| crystal | method | remark | computed gate dielectric bandgap [eV] |
|---|---|---|---|
| P0.8Hf0.2O1.75N0.44 on GaN | dielectric-dependent PBE0 | a learned potential made the glass | 7.769 |